First-principles data

At the r2SCAN+rVV10 level, the (111) surface of CaY2Te2Se2 in P2/m (ending in Se over CaY2Te2, from the bulk band edges) shows a VBM depth below vacuum of 5.20 eV.

At the HSE06 hybrid DFT level, MgCu₂SiTe₃S(111̄) in Cm (Cu-terminated, with Te beneath, from the bulk band edges) shows a VBM depth below vacuum of 6.00 eV.

According to r2SCAN meta-GGA, the (021) face of PdSeO₄ (palladium(II) selenate) in C2/c (O-terminated, with a half-occupied layer of Pd and Se beneath, from the bulk band edges) has a VBM depth below vacuum of 7.38 eV.

According to DFT (PBEsol), ZrZn₂F₈(001) in C2/m (4.3 Å thick film) has a VBM depth below vacuum of 8.38 eV.

At the r2SCAN+rVV10 level, In₂BiTe₄(100) in P4/nnc (Te-terminated, with Te and BiIn₂ beneath, from the bulk band edges) shows a VBM depth below vacuum of 5.71 eV.

At the HSE06 hybrid DFT level, the (110) surface of PbPo in Fm-3m (ending in half a plane of PbPo over PbPo, from the bulk band edges) shows a VBM depth below vacuum of 4.73 eV.

At the DFT (PBEsol) level, SnMgK₂Te₄(100) in I4̄2m (8.6 Å thick film) shows a VBM depth below vacuum of 5.57 eV.

At the r2SCAN meta-GGA level, the (101) face of tetragonal strontium molybdate(VI) (O-terminated, with O, Mo and O beneath, from the bulk band edges) shows a VBM depth below vacuum of 9.18 eV.

According to HSE06 hybrid DFT, PbCrO₄B(100) in Pnma (terminated by O (out of 3 O), with B, 2 O (out of 3 O) and O beneath, from the bulk band edges) has a VBM depth below vacuum of 6.94 eV.

According to r2SCAN meta-GGA, Ir₃Si₇(111) in Im3̄m (terminated by a half-occupied layer of Si, with Ir₃Si₃ beneath, from the bulk band edges) has a VBM depth below vacuum of 4.77 eV.

At the HSE06 hybrid DFT level, Sn₂NdBaS₆(010) in Pmc2₁ (S-terminated, with S and Ba beneath, from the bulk band edges) (remark: 4f levels left out) shows a VBM depth below vacuum of 5.84 eV.

At the r2SCAN meta-GGA level, Sr₃CoC₃N₃(101̄0) in P6₃/m (N-terminated, with Sr beneath, from the bulk band edges) shows a VBM depth below vacuum of 2.50 eV.

According to r2SCAN+rVV10, the (0001) surface of TlSbO3 in P6322 has a VBM depth below vacuum of 5.56 eV.

According to r2SCAN+rVV10, Hg₂CuBSe₄(102) in I4̄2m has a VBM depth below vacuum of 5.25 eV.

At the r2SCAN+D3(BJ)-ATM level, the (110) surface of Sc2InAlN4 in P4/mmm (4.4 Å film) shows a VBM depth below vacuum of 3.93 eV.

According to r2SCAN meta-GGA, Rh₅Sr₆O₁₅(101̄1) in R32 (terminated by a half-occupied layer of O, with O beneath, from the bulk band edges) has a VBM depth below vacuum of 4.78 eV.